| compound | space group | functional | net moment [μB/formula unit] |
|---|---|---|---|
| V4PdAs | P4/mcc | PBE | 0.01 |